Computed values

Rh$_2$MnAl (P4/mmm, no. 123); r2SCAN + spin-orbit coupling; orbital moments (spins along [1 −1 0], Rh) -0.003 μB; orbital moments (spins along c, Rh) 0.001 μB
TiN (100) contact to RbLuSe$_2$ (10-14); r2SCAN+rVV10 with HSE06 band edges (remark: this method failed a lab check: a barrier's change between two metals on one substrate); electron barrier 0.79 eV; hole barrier 1.87 eV
ZnNiPuO$_6$ (C2/c, no. 15); r2SCAN+U; energy above hull 126 meV/atom; density 7.63 g/cm³; formation energy with spin-orbit coupling -1.837 eV/atom
PbMg$_4$TeS$_2$Se$_2$ (Cm, no. 8); hybrid DFT (HSE06); calculated band gap 2.07 eV
BaSF (C2/m), (11-2) surface, ending in F over BaS, from the bulk band edges; DFT (r2SCAN); surface ionization energy 4.37 eV
Ca2GaSn4 (I4/mmm); DFT (r2SCAN); states at the Fermi level 0.52 per eV per atom
TaNb$_4$Cu$_4$Si$_4$ (I4/m, no. 87); DFT (r2SCAN); states at the Fermi level 0.27 per eV per atom
CaAuF$_4$ (I4/mcm, no. 140), neutral Au monovacancy, relative to the pure elements, supercell of 24 atoms; hybrid DFT (HSE06) (remark: doubtful: it includes the strain energy of another functional's geometry); formation energy -0.75 eV
Ba4In2O7 (Cmcm); r2SCAN+rVV10 (remark: has imaginary modes); most imaginary phonon frequency -51 cm-1; highest phonon frequency 686 cm-1
Al$_2$CS (I-42d, no. 122), N on the S site; r2SCAN with HSE06 band edges (remark: further charges may be stable); unpaired electrons (charge 0) 1; unpaired electrons (charge -1) 0.00
CuAu-type CuInTe$_2$; r2SCAN+rVV10 and r2SCAN (remark: signs depend on the cell's orientation); piezoelectric strain coefficient (d15) -1.6 pC/N; piezoelectric strain coefficient (d31) -0.6 pC/N
IrInO$_4$ (P2/c, no. 13), (001)-oriented surface, slab thickness = 10.6 Å; optB86b-vdW; density of states within about 0.2 eV of the Fermi level 0.728 states/eV per atom